Calculated properties

DFT-r2SCAN gives intermetallic IrZn8 (space group I4/mmm, tetragonal) a hull distance of 82 meV per atom, an atomisation energy per atom of 2.19 eV atom⁻¹, an electronic DOS g(EF) of 0.25 per eV per atom, a band-structure Sommerfeld coefficient γ_band of 5.40 mJ/(mol K²), a ρ_calc of 9.54 g/cm³ and a formation energy E_f calculated with spin–orbit coupling (SOC) of -0.086 eV atom⁻¹. a learned potential, harmonic, at constant volume, without any electrons' part, on a structure that the potential relaxed and DFT didn't predicts that intermetallic Gd3Ni6Ga2 (space group Im-3m, cubic) has a constant-volume heat capacity CV at 298 K (MLIP, harmonic approximation) of 262 J/(mol K). DFT-r2SCAN predicts that H8 K2 N4 Zn1 (space group P-1, triclinic) has an entropy of lattice vibrations at 50 K of 28 J/(mol K), an entropy of lattice vibrations at 100 K of 84 J/(mol K), an entropy of lattice vibrations at 200 K of 182 J/(mol K), an entropy of lattice vibrations at 298 K of 261 J/(mol K), an entropy of lattice vibrations at 600 K of 430 J/(mol K) and an entropy of lattice vibrations at 1000 K of 576 J/(mol K). r2SCAN+rVV10 gives Ba2RhSb (barium rhodium antimonide) (space group Amm2, orthorhombic) a hull distance of 146 meV per atom, an atomisation energy per atom of 4.00 eV atom⁻¹, an electronic DOS g(EF) of 0.26 per eV per atom, a band-structure Sommerfeld coefficient γ_band of 2.48 mJ/(mol K²), a ρ_calc of 6.20 g/cm³ and a formation energy E_f calculated with spin–orbit coupling (SOC) of -0.736 eV atom⁻¹. DFT-PBEsol predicts that intermetallic AgCuAl2 (space group Pmmm, orthorhombic) has a lowest q = 0 optical phonon frequency ν_opt (minus sign if imaginary) of 61.46 1/cm, a coefficient of linear expansion at 300 K averaged over the three principal axes of 20.79 ppm/°C, a Grüneisen constant γ at 300 K of 2.556, a Cp at 300 K of 98.76 J/(mol K) and a S at 298.15 K of 138.32 J/(mol K). PBEsol+DMFT gives intermetallic RuIr2Co (space group P4/mmm, tetragonal) a linear specific heat coefficient γ of 17.772 mJ/(mol K²). r2SCAN, quasi-harmonic to first order, at constant pressure, with the electrons' part, if any predicts that FeAl2N3 (iron aluminum nitride) (space group I-4m2, tetragonal) has a constant-pressure heat capacity Cp at 300 K computed with the r2SCAN functional of 97.8 J/(mol K). DFT-r2SCAN gives UIr3B2 (uranium iridium boride) (space group P6/mmm, hexagonal) a hull distance of 0.0 meV per atom, an atomisation energy per atom of 7.15 eV atom⁻¹, an electronic DOS g(EF) of 0.37 per eV per atom, a band-structure Sommerfeld coefficient γ_band of 5.28 mJ/(mol K²), a ρ_calc of 17.1 g/cm³ and a formation energy E_f calculated with spin–orbit coupling (SOC) of -0.612 eV atom⁻¹. When UIr3B2 (phase not stated) is measured, the Sommerfeld coefficient is 64.2 mJ/(mol K²) (low-temperature specific heat). DFT-r2SCAN gives intermetallic Sr2MgIn (space group Fm-3m, cubic) a hull distance of 36 meV per atom, an atomisation energy per atom of 2.25 eV atom⁻¹, an electronic DOS g(EF) of 0.65 per eV per atom, a band-structure Sommerfeld coefficient γ_band of 6.12 mJ/(mol K²) and a ρ_calc of 3.78 g/cm³. r2SCAN+rVV10 predicts that In3Se4 (indium selenide) (space group C2/m, monoclinic) has a hull distance of 50 meV per atom, an atomisation energy per atom of 3.30 eV atom⁻¹, an electronic DOS g(EF) of 0.17 per eV per atom, a band-structure Sommerfeld coefficient γ_band of 2.73 mJ/(mol K²) and a ρ_calc of 6.06 g/cm³. PBEsol+DMFT predicts that intermetallic ZrTiZn4 (space group F-43m, cubic) has a linear specific heat coefficient γ of 37.158 mJ/(mol K²). harmonic phonons in HSE06 (as a correction to r2SCAN's) gives RbCuS (rubidium copper sulfide) (space group P6_3/mmc, hexagonal) (element: Cu) a high-to-low edge ratio of the lowest-lying vibrational band gap with the HSE06 hybrid functional (1 for a gapless spectrum) of 1.14, a harmonic ZPVE at the HSE06 level of 25.7 meV per atom, a vibrational contribution to the entropy at T = 298 K at the HSE06 level of 118.2 J/(mol K), a HSE06 harmonic constant-volume heat capacity CV at 298 K of 71.4 J/(mol K), a HSE06 Cu-projected mean phonon frequency of 121 1/cm and an average force constant of copper (HSE06) of 64 N/m. DFT-r2SCAN predicts that intermetallic HfPd6Cu (space group P4/mmm, tetragonal) has a hull distance of 26 meV per atom, an atomisation energy per atom of 4.84 eV atom⁻¹, an electronic DOS g(EF) of 0.67 per eV per atom, a band-structure Sommerfeld coefficient γ_band of 12.64 mJ/(mol K²), a ρ_calc of 12.15 g/cm³ and a formation energy E_f calculated with spin–orbit coupling (SOC) of -0.484 eV atom⁻¹. PBEsol+DMFT predicts that intermetallic Pt4AgPdPb2 (space group I4/mmm, tetragonal) has a linear specific heat coefficient γ of 10.456 mJ/(mol K²). r2SCAN+rVV10 predicts that Si15.2Al11.8Hf11O45.9N16.1 glass (remark: a learned potential made the glass) has a lattice vibrational entropy at 300 K of 1.83 k_B per atom and a ZPVE of 90.8 meV per atom. DFT-r2SCAN predicts that intermetallic TaV6Mo5 (space group Cmmm, orthorhombic) has a hull distance of 42 meV per atom, an atomisation energy per atom of 5.45 eV atom⁻¹, an electronic DOS g(EF) of 0.91 per eV per atom, a band-structure Sommerfeld coefficient γ_band of 25.8 mJ/(mol K²), a ρ_calc of 9.22 g/cm³ and a formation energy E_f calculated with spin–orbit coupling (SOC) of -0.102 eV atom⁻¹. DFT-r2SCAN predicts that intermetallic Mg2PtCu (space group Pmmm, orthorhombic) has a hull distance of 75 meV per atom, an atomisation energy per atom of 3.73 eV atom⁻¹, an electronic DOS g(EF) of 0.28 per eV per atom, a band-structure Sommerfeld coefficient γ_band of 2.68 mJ/(mol K²), a ρ_calc of 8.29 g/cm³ and a formation energy E_f calculated with spin–orbit coupling (SOC) of -0.463 eV atom⁻¹. DFT-PBEsol predicts that SrAl2Te4 (space group I422) has a S at 298.15 K of 288.47 J/(mol K). PBEsol+DMFT predicts that Co2CuSi2 (cobalt copper silicide) (space group R3m, rhombohedral) has a linear specific heat coefficient γ of 6.185 mJ/(mol K²). PBEsol+DMFT predicts that TiCrP (titanium chromium phosphide) (space group P-62m, hexagonal) ((0001) in-plane biaxial strain of +0.8%) has a linear specific heat coefficient γ of 4.971 mJ/(mol K²). PBEsol+DMFT predicts that TiTaGe (space group P-62m) has a linear specific heat coefficient γ of 4.317 mJ/(mol K²). DFT-r2SCAN predicts that ZrTi3N4 (zirconium titanium nitride) (space group Cmmm, orthorhombic) has a hull distance of 53 meV per atom, an atomisation energy per atom of 6.75 eV atom⁻¹, an electronic DOS g(EF) of 0.42 per eV per atom, a band-structure Sommerfeld coefficient γ_band of 7.84 mJ/(mol K²) and a ρ_calc of 5.94 g/cm³. PBEsol+DMFT predicts that BaRuIrGe2 (barium ruthenium iridium germanide) (space group I-4m2, tetragonal) has a linear specific heat coefficient γ of 4.735 mJ/(mol K²). DFT-r2SCAN gives cubic spinel ZnIn2S4 a Cv (T = 50 K) of 43.4 J/(mol K), a Cv (T = 100 K) of 96.6 J/(mol K), a Cv (T = 200 K) of 145.6 J/(mol K), a Cv (T = 298 K) of 160.3 J/(mol K), a Cv (T = 600 K) of 170.8 J/(mol K) and a Cv (T = 1000 K) of 172.9 J/(mol K).